Computed values

S2SeY2 in Immm, no. 71 by DFT (LDA) => volume of the conventional unit cell (10 atoms) 258.8 Å³
Li2ZrO3 in Cmmm by hybrid DFT (HSE06) => volume of the conventional unit cell (Z = 2) 128.3 Å³, volume per atom 10.69 Å³
Hf2N2O in I4/mmm, no. 139 by DFT (r2SCAN) => volume of the conventional unit cell (Z = 2) 171.5 Å³
AsCdO6Sb in P-31c, no. 163 by DFT (r2SCAN) => volume of the conventional unit cell (18 atoms) 215.1 Å³
Cs2KSb in Cmcm, no. 63 by DFT (PBE) => volume of the conventional unit cell 901.1 Å³, number of formula units Z 4
MnOs4Ti2V in I4/mmm, no. 139 by DFT (r2SCAN) => volume of the conventional unit cell 225.0 Å³, number of atoms in the cell 16
Dy2Ni2Al in Immm by DFT (r2SCAN) => volume of the conventional unit cell 184.0 Å³, number of atoms in the cell 10, volume per atom 18.40 Å³
Hf2Re3Ta in R-3m, no. 166 by DFT (r2SCAN) => volume of the conventional unit cell (hexagonal axes, 18 atoms) 319.3 Å³
Hf2Se6Sn in P-3m1, no. 164 by rVV10 => volume of the conventional unit cell (Z = 1) 236.7 Å³
GaInO3 in R-3, no. 148 by MACE-MPA-0 (machine-learned potential) => volume of the conventional unit cell (hexagonal axes, Z = 6) 346.2 Å³
NiAs-type nickel polonide by DFT (PBEsol) => volume of the conventional unit cell 78.34 Å³, number of formula units Z 2
Pb2ZnS3 in P-3m1 by DFT (LDA) => volume of the conventional unit cell (12 atoms) 261.8 Å³, volume per atom 21.81 Å³
Al6Se7 in P21/m, no. 11 by PET-OMat-S (machine-learned potential) => volume of the conventional unit cell 564.3 Å³, number of atoms in the cell 26, volume per atom 21.70 Å³
1T-hafnium disulfide in P-3m1, no. 164 by DFT (LDA) => volume of the conventional unit cell 62.08 Å³, number of formula units Z 1
MnPdPt3 in Imm2, no. 44 by hybrid DFT (HSE06) (remark: not the ground state; doubtful) => volume of the conventional unit cell 151.8 Å³, number of atoms in the cell 10, volume per atom 15.18 Å³
manganese(II) nitride in R-3c, no. 167 by DFT (r2SCAN) => volume of the conventional unit cell (hexagonal axes) 301.3 Å³, number of atoms in the cell 30, volume per atom 10.04 Å³